Calculated properties

Q: What does r²SCAN give for Na5Mn6Sb4As2 in Cm?
A: The net moment is 0.00 μB/formula unit.

Q: What does OFR2 give for Mn2SnS4 in Cmmm?
A: The net moment is 0.00 μB/formula unit.